InTe (Fm-3m) / phonons alone in r2SCAN, at 300 K / r2SCAN electron mean free path at 300 K: 5.2 nm
ordered Mg0.5Hg0.5S (P-4m2) / PBEsol (remark: doubtful) / one-third of the trace of the high-frequency dielectric tensor: 6.444 / direction-averaged CLTE at 300 K: 2.221 10⁻⁶/K / direction-averaged n(0): 2.538
Cl3PdTl (Cmcm) / r2SCAN+rVV10 / net magnetic moment μ: 0.00 μ_B/atom
hcp Re, (10-10) biaxial strain, ε = +3% / PBEsol / near-Fermi-level density of states (DOS, window half-width ≈ 0.2 eV): 0.841 states/eV per atom / direction-averaged ω_p: 7.566 eV / direction-averaged resistivity scaling figure of merit (ρ_0λ): 5.885 10⁻¹⁶ Ω m² / strain energy per atom: 54.09 meV/atom / average in-plane normal stress (+ tensile, − compressive): 18.72 GPa
plattnerite (O2Pb) / r2SCAN / lattice parameter along the a axis: 4.993 angstrom / c-axis lattice parameter: 3.414 angstrom / density ρ: 9.335 g cm⁻³ / average nearest-neighbor distance: 2.169 angstrom [observed: a = 4.952, c = 3.386 Å (plattnerite), density 9.37 g/cm³ (tetragonal)]
CdCl2-type Br2Cd (R-3m), +4.5% [11-20] uniaxial strain / LDA / volume: 27.4 Å3/atom
Li2Ba2Ir2O9 (P-3m1) / r2SCAN / density ρ: 6.74 g cm⁻³ / E_coh per atom: 4.83 eV per atom
L12 Pd3Sn / PBEsol (remark: without LO-TO splitting) / top zone-centre optical mode: 206 cm^-1